Calculations on BiCd2Ca2K4Sb3 [Fmm2] with PET-MAD-S 1.6 (machine-learned potential) yield a volume of the conventional unit cell (48 atoms) of 1686 Å³.
With BEEF-vdW, we obtain for Au2RhSc [P4/mmm] a cell volume V of 69.19 Å³ and a number of atoms in the cell of 4.